Calculated properties

MgPd5Al in P4/mmm; r2SCAN; convex hull distance ΔE_hull 97 meV atom⁻¹; E_coh 4.22 eV per atom; Fermi-level density of states 0.43 per eV per atom; unrenormalized Sommerfeld coefficient γ_0 7.07 mJ/(mol K²); mass per unit volume 8.82 g/cm^3
Al5Ir4Nb (110) surface in P4/mmm, film 4.2 angstroms in thickness; PBEsol+DMFT; Sommerfeld parameter γ 11.00 mJ/(mol K²)
IrRuSi3V in Pmm2; PBEsol+DMFT (remark: doubtful: differences from other cells or methods may come from unequal k-meshes, smearings or other settings); Sommerfeld parameter γ 9.942 mJ/(mol K²)
CuRu2Zn in P4mm; r2SCAN; convex hull distance ΔE_hull 71 meV atom⁻¹; E_coh 4.49 eV per atom; Fermi-level density of states 0.47 per eV per atom; unrenormalized Sommerfeld coefficient γ_0 4.40 mJ/(mol K²); mass per unit volume 10.54 g/cm^3